villiaumite (sodium fluoride) | LDA | unit-cell volume 91.39 Å³ | number of formula units Z 4
GaRhLi2 in F-43m, cubic | r2SCAN | unit-cell volume 210.3 Å³ | number of atoms in the cell 16 | volume per atom 13.14 Å³
tungsten sulfoselenide (WSeS) in P-6m2, hexagonal | r2SCAN+rVV10 | unit-cell volume (6 atoms) 116.0 Å³
MgYLaO4 in P21/m, monoclinic | r2SCAN+rVV10 | unit-cell volume 387.2 Å³ | number of atoms in the cell 28
Mg4Zr4Cu3AgIn4 in P-43m | r2SCAN | unit-cell volume (16 atoms) 309.8 Å³
In3P2As in P3m1, trigonal | SevenNet-l3i5 (machine-learned potential) | unit-cell volume (6 atoms) 164.7 Å³ | volume per atom 27.45 Å³
Hf2NbC2N in I4mm | PBE | unit-cell volume 142.0 Å³ | number of atoms in the cell 12 | volume per atom 11.84 Å³
HgCd3Te4 in P-43m, cubic | SevenNet-l3i5+D3(BJ) (machine-learned potential) | unit-cell volume 278.9 Å³ | number of formula units Z 1
AlFe5Mn2 in I4/mmm, tetragonal | r2SCAN | unit-cell volume (Z = 2) 199.0 Å³
rubidium thulium double tungstate (RbTmW2O8) in C2/c, monoclinic | HSE06 | unit-cell volume (Z = 4) 632.6 Å³
GeAsS in Pnna, orthorhombic | r2SCAN+rVV10 | unit-cell volume 579.8 Å³ | number of formula units Z 8
Mn5TeCl9 in P-3m1, trigonal | r2SCAN+rVV10 | unit-cell volume (Z = 2) 693.6 Å³